DFT results

Task: estimate the DFT-r2SCAN result for PrTmS₃ (P2₁/m, monoclinic) (remark: 4f levels left out).
Answer: energy above hull 8 meV/atom and density 5.86 g/cm³

Task: estimate the r2SCAN+rVV10 result for Sb₂OSeS (C2/m, monoclinic).
Answer: energy above hull 3 meV/atom, cohesive energy 3.53 eV/atom, density 5.39 g/cm³ and formation energy with spin-orbit coupling -0.674 eV/atom

Q: What does DFT-r2SCAN give for LiGaGeO₄ (R3̄, rhombohedral)?
A: The energy above hull is 32 meV/atom, the cohesive energy is 4.85 eV/atom and the density is 4.07 g/cm³.

Q: What does r2SCAN+rVV10 give for ScSeAt (Pmmn)?
A: The energy above hull is 0.0 meV/atom, the density is 5.73 g/cm³ and the formation energy with spin-orbit coupling is -1.553 eV/atom.

Task: estimate the DFT-r2SCAN result for PdSb2O6 (P-31m).
Answer: energy above hull 15 meV/atom, cohesive energy 4.13 eV/atom, density 6.69 g/cm³ and formation energy with spin-orbit coupling -1.210 eV/atom

Task: estimate the DFT-r2SCAN result for LiOsF₆ (R3̄, rhombohedral).
Answer: energy above hull 0.0 meV/atom, cohesive energy 4.24 eV/atom, density 5.16 g/cm³ and formation energy with spin-orbit coupling -2.369 eV/atom

Task: estimate the r2SCAN+rVV10 result for KGdS₂ (R3̄m, rhombohedral).
Answer: energy above hull 0.0 meV/atom, cohesive energy 5.00 eV/atom and density 4.15 g/cm³

Task: estimate the DFT-r2SCAN result for Ba₂SrWO₆ (Fm3̄m, cubic).
Answer: energy above hull 23 meV/atom, cohesive energy 6.06 eV/atom, density 6.68 g/cm³ and formation energy with spin-orbit coupling -2.966 eV/atom

Q: What does r2SCAN+rVV10 give for RbNaTeBr₆ (P312, trigonal)?
A: The energy above hull is 55 meV/atom, the cohesive energy is 2.53 eV/atom, the density is 3.57 g/cm³ and the formation energy with spin-orbit coupling is -1.044 eV/atom.

Q: What does r2SCAN+U give for CaLaMnMoO₆ (Pc, monoclinic)?
A: The energy above hull is 13 meV/atom and the density is 5.61 g/cm³.

Q: What does r2SCAN+rVV10 give for RbBa₂NpS₅ (Immm, orthorhombic)?
A: The energy above hull is 81 meV/atom, the cohesive energy is 4.77 eV/atom, the density is 4.42 g/cm³ and the formation energy with spin-orbit coupling is -1.936 eV/atom.

Q: What does r2SCAN+rVV10 give for CsTl2AcBr6 (R3)?
A: The energy above hull is 90 meV/atom, the cohesive energy is 3.49 eV/atom, the density is 4.90 g/cm³ and the formation energy with spin-orbit coupling is -1.635 eV/atom.

Task: estimate the DFT-r2SCAN result for CuZn₂(PO₄)₂ (P1̄, triclinic).
Answer: energy above hull 0.0 meV/atom, cohesive energy 4.79 eV/atom and density 4.44 g/cm³

Task: estimate the r2SCAN+rVV10 result for CsUO₃Br (P2₁/m, monoclinic).
Answer: energy above hull 0.0 meV/atom, cohesive energy 5.66 eV/atom, density 5.89 g/cm³ and formation energy with spin-orbit coupling -2.878 eV/atom

Q: What does DFT-r2SCAN give for Cs₄PaO₂(CO₃)₃ (C2/c, monoclinic)?
A: The energy above hull is 0.0 meV/atom, the cohesive energy is 5.46 eV/atom, the density is 4.44 g/cm³ and the formation energy with spin-orbit coupling is -2.145 eV/atom.

Q: What does r2SCAN+U give for Co₂FeGeO₆ (R3, rhombohedral)?
A: The energy above hull is 41 meV/atom and the density is 5.92 g/cm³.